According to HSE06, hafnium tin oxide (HfSnO4) (P-42_1m, #113) has a theoretical energy gap of 4.41 eV.
According to r2SCAN, a (112) slab of Zr5AgIn2 intermetallic (I4/mcm, #140) has a work function of 3.80 eV.
According to r2SCAN, PbYbF5 (C2/c) has a distance between the nearest ytterbium and fluorine atoms of 2.21 Å and a distance between the nearest lead and fluorine atoms of 2.56 Å.
According to r2SCAN, the 121Sb Mössbauer parameters of Sr2Ni4GeSb3 (P-4m2, #115) has a mean IS (vs. InSb) of 1.59 mm/s.
At the r2SCAN+rVV10 level, Ce(HSeO3)(SeO3) (Pca2_1, #29) shows an E_hull of 30 meV per atom, an energy of cohesion of 4.63 eV per atom and a calculated density of 4.73 g/cm^3.
At the r2SCAN level, RhIr5Ga6 (Cmmm) shows a C_abs/V of a small sphere in water (400–700 nm) of 14 μm²/μm³ and a C_abs/V of a small sphere in water (700–1350 nm) of 6.4 μm²/μm³.
According to HSE06, a random alloy of In0.756Ga0.244As (F-43m) has a theoretical SOC-corrected band gap of 0.49 eV and a theoretical bandgap bowing coefficient b of 0.49 eV.
According to r2SCAN+rVV10, Y2PoSe2 (Immm, #71) has an average Y Bader charge of 1.92 e, an average Po Bader charge of -1.20 e and an average Se Bader charge of -1.32 e.